Calculated properties

r²SCAN run on CeSi3N5 in P212121 finished: stiffness matrix element C11 = 351 GPa, stiffness matrix element C12 = 114 GPa, stiffness matrix element C13 = 109 GPa, stiffness matrix element C22 = 350 GPa, stiffness matrix element C23 = 112 GPa, stiffness matrix element C33 = 223 GPa
r²SCAN run on MgZr2Ir9 in P4/mmm finished: Fermi-level density of states g(E_F) in the presence of SOC = 0.92 per eV per atom, atomization energy per atom with SOC = 6.43 eV atom⁻¹
r²SCAN run on ScTaAl2 in P4/mmm finished: plasma frequency = 3.96 eV, v_F,rms = 5.31 ×10⁵ m/s, ρλ = 17.8 ×10⁻¹⁶ Ω m², minimum unscreened plasma frequency = 2.54 eV, maximum plasma frequency = 4.51 eV, figure of merit ρλ along the optimal transport axis = 13.8 ×10⁻¹⁶ Ω m²
rev-vdW-DF2 run on B1 KBr finished: ΔE_f = -1.81 eV atom⁻¹; vs experiment: formation enthalpy = -392 kJ/mol, or -2.031 eV/atom (B1, 298 K)
r²SCAN run on Au6ZnGe2 in C2/m finished: Fermi-level density of states = 0.33 per eV per atom
r²SCAN+rVV10 and r²SCAN run on NbOCl3 in P-421m (remark: signs depend on the cell's orientation) finished: piezoelectric strain tensor component d14 = 0.0 pC/N, piezoelectric strain tensor component d36 = 2.2 pC/N
r²SCAN run on BaRu2Si2 in Fddd finished: shear modulus μ = 49.3 GPa, modulus of elasticity = 129 GPa, Poisson ratio = 0.31, density = 6.46 g cm⁻³, bulk modulus −V(∂P/∂V) = 113 GPa, elastic anisotropy index Aᵁ = 0.76
r²SCAN run on K3DySi2O7 in P6_3/mcm finished: stiffness matrix element C11 = 166 GPa, stiffness matrix element C12 = 66.9 GPa, stiffness matrix element C13 = 58.2 GPa, stiffness matrix element C33 = 176 GPa, stiffness matrix element C44 = 48.9 GPa